Computed values

* Sc2HfN3 [P-3m1]: DFT-r2SCAN real dielectric function ε1(633 nm) -1.4, Im(ε) at 633 nm 0.57
* Ge2TaV [#12]: DFT-r2SCAN maximum on-site magnetic moment 0.91 Bohr magnetons, saturation magnetization 0.00 T, magnitude of the spin polarization at the Fermi level 0.00 %, energetic preference for ferromagnetism over the lowest-lying alternative ordering -21 meV per magnetic atom